r2SCAN+U gives triclinic LiNpO2(AsO4) [P-1] a cell volume per atom of 14.3 A^3/atom.
r2SCAN+rVV10 shifted to the HSE06 gap gives monoclinic MnScInTe3 [P2_1/m] a long-wavelength limit of the optical refractive index n_∞ of 3.21, an electronic dielectric constant of 10.3, a refractive index at a wavelength of 589 nm of 4.30, a Δn(λ → ∞) of 0.089, a birefringence at 589 nm of 0.589 and a lowest photon energy with direct absorption coefficient α_dir ≥ 1 μm⁻¹ of 1.54 eV.
r²SCAN gives hexagonal CoAuSe2 [P6_3/mmc] an average volume of cobalt atoms by Bader partitioning of 10.2 Å³, an average volume of gold atoms by Bader partitioning of 26.6 Å³ and an average volume of selenium atoms by Bader partitioning of 21.0 Å³.
DD-RSH-CAM gives a Sn(In) center in chalcopyrite AgInSe2 (remark: further charges may be stable) a transition level ε(1+/0) measured from the VBM of 1.29 eV and a donor ionization energy (1+/0) of 0.01 eV.
r²SCAN predicts that Ni4ZnGa3 [P4/mmm] has a B_0 of 175 GPa.
r²SCAN gives tetragonal La2MgO2Se2 [P-4m2] a basal-plane hole effective mass of 0.85 m0 and a hole effective mass along [001] of 5.5 m0.
r2SCAN+rVV10 predicts that monoclinic Ba3Zn2As2P2 [C2/m] has a C46 of 6.9 GPa.
r2SCAN+rVV10 predicts that La6AsSe2S3 [C2/m] has a wavelength at the reflectance minimum of 580 nm and a reflectivity at the dip wavelength of 11 %.